First-principles data

Within r²SCAN+rVV10, ZnEuRbSe3 [Cmcm] is found to have a net magnetization of 0.00 μ_B/atom. Within r2SCAN, BaGaGe [P63/mmc] is found to have an elastic stiffness C11 of 99.6 GPa, an elastic stiffness C12 of 18.9 GPa, an elastic stiffness C13 of 24.6 GPa, an elastic stiffness C33 of 77.7 GPa and an elastic stiffness C44 of 38.9 GPa. Within r2SCAN, the (0001) surface of AlRe3HfSc [P63mc] is found to have a specific surface energy of 2.36 J m-2. Within LDA, Ni2ZrCaSb2 [R3m] is found to have a calculated Eg of 0.33 eV.